DFT results

## ordered CuIn0.5Ga0.5TeSe (space group C2), cadmium in an interstitial position
r2SCAN+rVV10, against HSE06's band edges results
defect's donor level, below the conduction-band bottom: 0.34 eV
defect's deepest level, from the nearer band edge: 0.34 eV

## kawazulite (Bi2Te2Se), nitrogen in an interstitial position
r2SCAN+rVV10, against HSE06's band edges results
defect's donor level, below the conduction-band bottom: 0.42 eV
defect's acceptor level, above the valence-band top: 0.29 eV
defect's deepest level, from the nearer band edge: 0.29 eV

## chalcopyrite BeSiAs2 (space group I-42d), interstitial H
r2SCAN, against HSE06's band edges results
defect's donor level, below the conduction-band bottom: 0.81 eV
defect's acceptor level, above the valence-band top: 0.85 eV
defect's deepest level, from the nearer band edge: 0.81 eV
formation energy of interstitial H⁺ at the valence-band top: 1.34 eV

## scandium iridium oxide Sc3IrO6 (space group R-3), silver in an interstitial position
r2SCAN, against HSE06's band edges results
defect's donor level, below the conduction-band bottom: 2.50 eV
defect's acceptor level, above the valence-band top: 1.38 eV
defect's deepest level, from the nearer band edge: 1.48 eV

## barium vanadium oxide Ba2V2O7 (space group P-1), lead replacing vanadium
r2SCAN, against HSE06's band edges results
defect's donor level, below the conduction-band bottom: 3.83 eV
defect's acceptor level, above the valence-band top: 2.12 eV
defect's deepest level, from the nearer band edge: 2.12 eV

## zinc titanium oxide Zn2TiO4 (space group P4322), lithium in an interstitial position
r2SCAN, against HSE06's band edges results
defect's donor level, below the conduction-band bottom: 0.51 eV
defect's deepest level, from the nearer band edge: 0.51 eV

## Be4PoTe3 (space group I-42m), hydrogen in an interstitial position
r2SCAN, against HSE06's band edges results
defect's donor level, below the conduction-band bottom: 1.68 eV
defect's deepest level, from the nearer band edge: 0.68 eV
defect's acceptor level, above the valence-band top: 0.68 eV
formation energy of interstitial H⁺ at the valence-band top: 1.48 eV

## cubic spinel AgIn5S8 (space group F-43m), tin replacing indium
a hydrogen-like model (on r2SCAN's band mass) results
remark: a hydrogen-like estimate
defect's donor level, below the conduction-band bottom: 0.01 eV
defect's deepest level, from the nearer band edge: 0.01 eV

## AlNbSe2I5 (space group C2/m), hydrogen in an interstitial position
r2SCAN+rVV10, against HSE06's band edges results
defect's donor level, below the conduction-band bottom: 1.69 eV
defect's acceptor level, above the valence-band top: 0.29 eV
defect's deepest level, from the nearer band edge: 0.29 eV
formation energy of interstitial H⁺ at the valence-band top, from H2 gas: 1.38 eV

## Bi2O2S (space group Pnnm), carbon replacing bismuth
a hydrogen-like model (on r2SCAN's band mass) results
remark: a hydrogen-like estimate
defect's donor level, below the conduction-band bottom: 0.00 eV

## palladium selenide PdSe (space group P42/mbc), hydrogen in an interstitial position
a hydrogen-like model (on r2SCAN's band mass) results
remark: a hydrogen-like estimate
defect's donor level, below the conduction-band bottom: 0.01 eV
defect's deepest level, from the nearer band edge: 0.01 eV

## stannite Cu2ZnGeS4 (space group I-42m), Nb on Cu's site
r2SCAN, against HSE06's band edges results
defect's donor level, below the conduction-band bottom: 0.16 eV
defect's acceptor level, above the valence-band top: 1.47 eV
defect's deepest level, from the nearer band edge: 0.77 eV

## Cu2CdSiS4 (space group Pmn21), zinc in an interstitial position
r2SCAN, against HSE06's band edges results
defect's donor level, below the conduction-band bottom: 0.72 eV
defect's deepest level, from the nearer band edge: 0.72 eV

## AlSiCN (space group P3m1), selenium in an interstitial position
r2SCAN, against HSE06's band edges results
defect's donor level, below the conduction-band bottom: 3.12 eV
defect's acceptor level, above the valence-band top: 4.40 eV
defect's deepest level, from the nearer band edge: 1.30 eV

## BaGe2O5 (space group Cmce), interstitial Se
r2SCAN, against HSE06's band edges results
defect's donor level, below the conduction-band bottom: 1.58 eV
defect's deepest level, from the nearer band edge: 1.58 eV

## Ca3Si2O7 (space group P21/c), Tl on Ca's site
r2SCAN, against HSE06's band edges results
defect's donor level, below the conduction-band bottom: 3.70 eV
defect's acceptor level, above the valence-band top: 2.47 eV
defect's deepest level, from the nearer band edge: 2.47 eV

## β-V2O5 (space group P21/m), cobalt replacing vanadium
r2SCAN+rVV10, against HSE06's band edges results
defect's donor level, below the conduction-band bottom: 1.70 eV
defect's acceptor level, above the valence-band top: 1.59 eV
defect's deepest level, from the nearer band edge: 1.31 eV
peak of the defect's emission: 0.83 eV
defect's classical barrier to capture: 0.23 eV

## delta′-SrSiO3, iron replacing silicon
r2SCAN, against HSE06's band edges results
defect's donor level, below the conduction-band bottom: 5.46 eV
defect's acceptor level, above the valence-band top: 2.44 eV
defect's deepest level, from the nearer band edge: 2.44 eV

## magnesium vanadium oxide MgV2O6 (space group C2/m), hafnium replacing vanadium
r2SCAN, against HSE06's band edges results
defect's donor level, below the conduction-band bottom: 2.58 eV
defect's acceptor level, above the valence-band top: 1.64 eV
defect's deepest level, from the nearer band edge: 1.64 eV
peak of the defect's emission: 1.89 eV
defect's classical barrier to capture: 1.10 eV

## mercury beryllium telluride HgBe4Te5 (space group I-4), hydrogen in an interstitial position
r2SCAN, against HSE06's band edges results
defect's donor level, below the conduction-band bottom: 1.65 eV
defect's acceptor level, above the valence-band top: 0.89 eV
defect's deepest level, from the nearer band edge: 0.89 eV
formation energy of interstitial H⁺ at the valence-band top: 1.21 eV

## orthorhombic SiSe2 (space group Ibam), Br on Se's site
r2SCAN+rVV10, against HSE06's band edges results
defect's donor level, below the conduction-band bottom: 1.15 eV
defect's acceptor level, above the valence-band top: 2.03 eV
defect's deepest level, from the nearer band edge: 1.15 eV

## ordered Hg0.4Cd0.6Se0.2S0.8 (space group I-4m2), thallium replacing mercury
a hydrogen-like model (on r2SCAN+rVV10's band mass) results
remark: a hydrogen-like estimate
defect's donor level, below the conduction-band bottom: 0.01 eV
defect's deepest level, from the nearer band edge: 0.01 eV

## GaGeO3 (space group P-31m), V on Ga's site
r2SCAN, against HSE06's band edges results
defect's donor level, below the conduction-band bottom: 2.09 eV
defect's deepest level, from the nearer band edge: 1.83 eV
peak of the defect's emission: 1.39 eV
defect's classical barrier to capture: 0.68 eV

## ZrSi2O6 (space group C2/c), phosphorus in an interstitial position
r2SCAN, against HSE06's band edges results
defect's donor level, below the conduction-band bottom: 3.18 eV
defect's acceptor level, above the valence-band top: 4.43 eV
defect's deepest level, from the nearer band edge: 3.31 eV